First-principles data

| Crystal | Space group | Functional | Result |
|---|---|---|---|
| monoclinic WNiO4 | P2/c | r2SCAN | cell volume 127.3 Å³; number of formula units Z 2 |
| Li5AgIn2Al4Se12 | I-4 | r²SCAN+D3(BJ) | unit cell volume (Z = 2) 1151 Å³ |
| tetragonal KSbTe2 | P4mm | r2SCAN | unit cell volume 158.1 Å³; number of atoms in the cell 4; volume per atom 39.52 Å³ |
| orthorhombic SnCs | Cmcm | SevenNet-0 (machine-learned potential) | unit-cell volume (Z = 4) 427.7 Å³ |
| monoclinic SnIn4O8 | C2/m | r²SCAN+D3(BJ) | unit cell volume 359.2 Å³; number of formula units Z 2 |
| trigonal GeSi3 | P-3m1 | r²SCAN+rVV10 | volume of the unit cell 495.4 Å³; number of formula units Z 6; volume per atom 20.64 Å³ |
| tetragonal ordered BiOBr0.5Cl0.5 | P4/nmm | r²SCAN+D4 | volume of the unit cell 239.4 Å³; number of atoms in the cell 12 |
| monoclinic Ba2C2Cl | C2/c | r2SCAN | cell volume V (Z = 4) 529.5 Å³ |
| tetragonal LiCs2SbCl6 | P4/mmm | PET-OMat-S (machine-learned potential) | unit-cell volume (10 atoms) 323.5 Å³; volume per atom 32.35 Å³ |
| InAl2GaO6 | Cm | PBE | unit cell volume 226.1 Å³; number of formula units Z 2 |
| rock-salt LaSb | - | r2SCAN | unit-cell volume (Z = 4) 282.7 Å³ |
| tetragonal Ni2UP2 | I4/mmm | r2SCAN | unit cell volume (Z = 2) 143.4 Å³ |
| Li2CdSiSe2Te2 | Fmm2 | PBEsol | unit-cell volume (Z = 4) 846.2 Å³; volume per atom 26.44 Å³ |
| Zn4RuO6 | R-3c | SevenNet-l3i5 (machine-learned potential) | volume of the conventional unit cell (hexagonal axes) 793.2 Å³; number of formula units Z 6 |
| RhBO3 | Pnma | r2SCAN | unit cell volume 187.0 Å³; number of atoms in the cell 20 |
| monoclinic Zr3Cs4Se14 | C2/c | r²SCAN+rVV10 | unit cell volume (Z = 4) 2685 Å³ |
| tetragonal Cd2MgSe3 | I-4m2 | LDA | cell volume V 323.2 Å³; number of formula units Z 2; volume per atom 26.93 Å³ |
| orthorhombic IrK2O3 | Immm | r²SCAN+rVV10 | unit cell volume (Z = 2) 200.0 Å³; volume per atom 16.67 Å³ |
| CdSnS2 | P63mc | PET-MAD-S 1.6 (machine-learned potential) | unit-cell volume (8 atoms) 212.4 Å³; volume per atom 26.55 Å³ |
| trigonal Ru2MgBaO8 | P-3 | r2SCAN | unit cell volume 186.1 Å³; number of formula units Z 1 |
| trigonal In3CuAg4 | P3m1 | PBEsol | unit cell volume (8 atoms) 146.5 Å³ |
| monoclinic PbTl2Fr2 | C2/c | r2SCAN | cell volume V (20 atoms) 951.4 Å³ |
| orthorhombic AuK2As | Cmcm | PBE | volume of the conventional unit cell (Z = 4) 492.6 Å³; volume per atom 30.79 Å³ |
| tetragonal TiSi | I41/amd | r2SCAN | cell volume V (Z = 8) 236.6 Å³ |
| triclinic NaOH·H2O | P-1 | r²SCAN+rVV10 | conventional cell volume 99.24 Å³; number of atoms in the cell 12; volume per atom 8.270 Å³ |
| rhombohedral MnSi15N32 | R-3 | r2SCAN | unit-cell volume (hexagonal axes, Z = 3) 1060 Å³ |
| monoclinic Ag2CO3 | - | LAK | unit cell volume 158.4 Å³; number of formula units Z 2 |
| monoclinic PaEr2Rb2Te6 | C2/m | r²SCAN+rVV10 | unit cell volume 866.1 Å³; number of formula units Z 2 |
| cubic Sn3As4 | I-43d | PET-MAD-S 1.6 (machine-learned potential) | cell volume (Z = 4) 781.1 Å³ |
| tetragonal InAu5Sb | P4/mmm | HSE06 | conventional cell volume (Z = 1) 142.1 Å³; volume per atom 20.30 Å³ |
| tetragonal Ni8Re | I4/mmm | r2SCAN | volume of the unit cell (18 atoms) 195.2 Å³ |
| monoclinic SnCs4GeICl11 | Cm | r2SCAN | volume of the conventional unit cell 1183 Å³; number of formula units Z 2 |